[DFT-r2SCAN] monoclinic Eu3(SeO3)2Cl2 [No. 5]: effective mass of electrons = 1.60 m_0
[r²SCAN+U] RbCoSbF6 [P3]: effective mass of electrons = 22.00 m_0
[r²SCAN+rVV10] tetragonal Pb4CdS3Se2 [No. 107]: average volume per atom = 26.2 Å³ per atom
[DFT-r2SCAN] tetragonal La8Ge5Se [No. 82] (remark: metallic, and in good metals electrons carry most of the heat): K/G = 2.00, compressional wave velocity = 3.78 km/s, speed of sound (transverse waves) = 2.07 km/s, Debye velocity = 2.31 km/s, θD = 223 K, κL,min = 0.46 W/(m·K)
[r²SCAN+rVV10] Rh(111) on ZnO(10−10) (wurtzite structure): film–substrate separation = 2.09 Å
[DFT-HSE06] orthorhombic ZnAlF5·2H2O [No. 74]: calculated bandgap = 7.59 eV
[DFT-r2SCAN] (230)-oriented monoclinic Ag2MgSiSe3S surface [No. 7] (remark: perhaps lowered by a distortion): γ_surf = 0.33 J m-2
[DFT-HSE06] zinc selenide, Al_Zn–Cl_Se center: binding energy Eb for EF at the VBM (positive means attraction) = -0.51 eV, binding energy Eb for EF at midgap (positive means attraction) = -0.51 eV
[DFT-r2SCAN] tetragonal MnAu8Zn5 [No. 82]: occupation n_3d per Mn atom = 5.5, band center ε_3d − EF of occupied Mn states = -3.52 eV, occupation n_5d per Au atom = 9.8, band center ε_5d − EF of occupied Au states = -4.78 eV, occupation n_3d per Zn atom = 10, band center ε_3d − EF of occupied Zn states = -7.71 eV
[DFT-r2SCAN] Ba4In2N [I41/amd]: mean atoms-in-molecules (AIM) charge on Ba = 1.13 e, mean atoms-in-molecules (AIM) charge on In = -1.33 e, mean atoms-in-molecules (AIM) charge on N = -1.85 e
[r²SCAN with HSE06 band edges] Hg2ZnS3 [Cmc21], S on Zn's site, in the growth that favours it most (remark: further charges may be stable): defect formation energy ΔHD,q (q = +4, EF = EV) = 0.80 eV, defect formation energy ΔHD,q (q = +3, EF = EV) = 0.48 eV, defect formation energy ΔHD,q (q = +2, EF = EV) = 0.61 eV, defect formation energy ΔHD,q (q = +1, EF = EV) = 1.04 eV, defect formation energy ΔHD,q (q = 0, EF = EV) = 1.87 eV
[r²SCAN+rVV10] triclinic C17H12BrNO [No. 2]: 24 component of the elastic stiffness tensor in Voigt notation = 0.1 GPa, 25 component of the elastic stiffness tensor in Voigt notation = 0.3 GPa, 26 component of the elastic stiffness tensor in Voigt notation = -0.2 GPa, 34 component of the elastic stiffness tensor in Voigt notation = -0.5 GPa, 35 component of the elastic stiffness tensor in Voigt notation = -6.3 GPa, 36 component of the elastic stiffness tensor in Voigt notation = 1.5 GPa